Simulation summary

According to r²SCAN, the (01-15) surface of indium trifluoride (InF3) (R-3c) (top layer a half layer of In, then F, from the bulk band edges) has a surface ionization energy of 11.34 eV.
According to r2SCAN + SOC, valence-band holes in BaPt2S4 (P2_1/m) (remark: The undoped crystal's own electrons and holes change the coefficient by 10 μV/K or more up to 10¹⁸ per cm³ at 900 K, and the second set's often at heavier doping and lower temperature too. Those values hang on the gap, and on giving electrons and holes the same relaxation time. r2SCAN usually makes a gap too narrow. HSE06 gives these bands a gap of 2.12 eV) has a Seebeck coefficient at 300 K (doping 1e+18 per cm³) of 684 μV/K, a Seebeck coefficient at 300 K (doping 1e+19 per cm³) of 485 μV/K, a Seebeck coefficient at 300 K (doping 1e+20 per cm³) of 288 μV/K and a Seebeck coefficient at 300 K (doping 1e+21 per cm³) of 101 μV/K.
According to r²SCAN, Ta3Mo3N4 (P4mm) has a colour CIELAB (L*) of 77, a colour CIELAB (a*) of 0.00, a colour CIELAB (b*) of 4 and a colour CIELAB (C*) of 4.
According to r2SCAN with HSE06 band edges, interstitial phosphorus (P_i) in InAlP2 (P-4m2) (in the growth regime where the defect forms most readily) has a formation energy with Fermi level in mid gap of 2.91 eV.
According to r2SCAN with HSE06 band edges, carbon at the tin position (CSn) in Nb2NiRuSn2 (I-42d) has a zero phonon line (electron capture at charge +4) of 0.31 eV, a relaxation energy (electron capture at charge +4) of 0.18 eV, a mean phonon energy (electron capture at charge +4) of 11 meV, a lower bound on the Huang Rhys factor (electron capture at charge +4) of 16.4 and a classical barrier to nonradiative capture (electron capture at charge +4) of 0.02 eV.
At the r2SCAN+U level, LaMnAlO4 (Pnma) shows a volume of 14.1 Å³ per atom.
According to r²SCAN, Ta4Nb3Co6 (R-3m) has a mean Bader charge (Ta) of 0.68 e, a mean Bader charge (Nb) of 0.62 e and a mean Bader charge (Co) of -0.77 e.
At the r²SCAN level, Ca2Pd3As2 (C2/m) shows a mean Bader basin volume (Ca) of 13.4 Å³, a mean Bader basin volume (Pd) of 21.1 Å³ and a mean Bader basin volume (As) of 22.2 Å³.